{"compound": "Co3RuSb8", "space_group": "No. 10", "method": "r2SCAN", "nearest neighbours (Co–Sb) [Å]": 2.54, "nearest neighbours (Ru–Sb) [Å]": 2.65}
{"compound": "Ca2Na3NbS6", "space_group": "No. 12", "method": "r2SCAN", "nearest neighbours (Nb–S) [Å]": 2.48, "nearest neighbours (Ca–S) [Å]": 2.79, "nearest neighbours (Na–S) [Å]": 2.81}
{"compound": "Au3Sb2Sn2", "space_group": "No. 12", "method": "r²SCAN+rVV10", "nearest neighbours (Au–Sb) [Å]": 2.71, "nearest neighbours (Au–Sn) [Å]": 2.77}
{"compound": "In4LaRh2Y", "space_group": "No. 38", "method": "r2SCAN", "nearest neighbours (La–Rh) [Å]": 2.71, "nearest neighbours (Rh–In) [Å]": 2.74, "nearest neighbours (Y–Rh) [Å]": 2.84}